First-principles data

We ran DFT-r2SCAN on TaNi3CuZn2Al in No. 129 and found that its total spin moment is 0.00 μB/formula unit.

We ran r2SCAN+rVV10 on Mg3BN3 (magnesium boron nitride) in No. 187 and found that its total spin moment is 0.00 μB/formula unit.

We ran r2SCANh on palmierite-type Ba3Nb2O8 and found that its total spin moment is 0.00 μB/formula unit.

When Co5Ru in No. 38 is calculated with DFT-r2SCAN, the total spin moment is 9.38 μB/formula unit.

When Bi2O2(SO3) in No. 39 is calculated with r2SCAN+rVV10, the total spin moment is 0.00 μB/formula unit.

We ran DFT-r2SCAN on Pt2InBi in No. 187 and found that its total spin moment is 0.00 μB/formula unit.

We ran r2SCAN+U on SrTi3O4 in No. 40 and found that its total spin moment is 0.00 μB/formula unit.

When Zn11Fe6Ti6O32 in R32 is calculated with r2SCAN+U, the total spin moment is 0.00 μB/formula unit.

We ran DFT-r2SCAN on MoCrP2 in No. 44 and found that its total spin moment is 0.00 μB/formula unit.

We ran DFT (LDA) on Co4NiGe in No. 187 (remark: another spin order may be lower) and found that its total spin moment is 4.92 μB/formula unit.

We ran DFT-PBEsol on YCd2ZnP3 in P63/mmc and found that its total spin moment is 0.00 μB/formula unit.

We ran optB86b-vdW on Ba3Sr2Pb2Te4 in No. 166 and found that its total spin moment is 0.00 μB/formula unit.

We ran DFT-PBEsol on ZrSiO in No. 129 and found that its total spin moment is 0.00 μB/formula unit.

We ran HSEsol on Tl2HgSnS4 in No. 121 and found that its total spin moment is 0.00 μB/formula unit.

When NaC6 in No. 187 is calculated with DFT-r2SCAN, the total spin moment is 0.00 μB/formula unit.

We ran HSEsol on Ge3SeS5 in Cc and found that its total spin moment is 0.00 μB/formula unit.

When Hf3Co2RhAs3 in No. 156 is calculated with DFT-r2SCAN, the total spin moment is 0.00 μB/formula unit.

We ran DFT-r2SCAN on B4C (boron carbide) in No. 8 and found that its total spin moment is 0.00 μB/formula unit.

When PtCd in P4/mmm is calculated with DFT-r2SCAN, the total spin moment is 0.00 μB/formula unit.

We ran DFT-r2SCAN on AuSe (gold monoselenide) in No. 12 and found that its total spin moment is 0.00 μB/formula unit.

When Mg3IrO6 in No. 148 is calculated with DFT-r2SCAN, the total spin moment is 0.00 μB/formula unit.

When LaCe2Pd4Ge2Si2 in No. 71 is calculated with DFT-r2SCAN, the total spin moment is 0.00 μB/formula unit.

When La2CrAlO6 in No. 123 is calculated with M05-2X (remark: not the ground state), the total spin moment is 3.0 μB/formula unit.

When Sm4IrTl in No. 216 is calculated with DFT-r2SCAN (remark: 4f moments left out), the total spin moment is 0.00 μB/formula unit.

We ran MS2 on SrRuS3 in No. 221 (remark: another spin order may be lower) and found that its total spin moment is 2.47 μB/formula unit.

We ran DFT-r2SCAN on GdBO3 (gadolinium borate) in No. 62 (remark: the magnetic order is undecided) and found that its total spin moment is 0.00 μB/formula unit.

When YbFe2 in No. 194 is calculated with DFT-PBEsol (remark: doubtful; other calculations of this phase find no net moment), the total spin moment is 2.83 μB/formula unit.

When ZnNiSi2O6 in No. 15 is calculated with r2SCANh (remark: the magnetic order is undecided), the total spin moment is 0.00 μB/formula unit.

When BaIrF6 (barium hexafluoroiridate(IV)) in No. 166 is calculated with LDA+SOC, the total spin moment is 0.50 μB/formula unit.

We ran DFT-r2SCAN on AlB in No. 63 and found that its total spin moment is 0.00 μB/formula unit.

We ran r2SCAN+U on TlV4O8 in No. 8 and found that its total spin moment is 5.00 μB/formula unit.

We ran DFT-r2SCAN on Li2ReO3 in No. 167 and found that its total spin moment is 0.00 μB/formula unit.